DFT results

Q: What does r²SCAN give for AgHf4N3 in R-3m?
A: The shear modulus is 108 GPa, the Young's modulus is 275 GPa, the Poisson ratio is 0.27, the density is 13 g/cm³, the hydrostatic bulk modulus is 197 GPa and the universal anisotropy index is 0.45.

Task: estimate the r²SCAN result for La4AuGa3 in No. 25.
Answer: calculated band gap 0.00 eV

Task: estimate the r²SCAN result for NiRh5In6 in No. 10.
Answer: energy of formation -0.44 eV per atom

Task: estimate the HSE result for CsNa2As in No. 166.
Answer: volume 34.6 Å³ per atom